Computed values

We ran r²SCAN on the 193Ir Mössbauer spectrum of Y6IrCu5 (Cmmm) and found that its isomeric shift of iridium referred to Ir metal is 2.06 mm/s.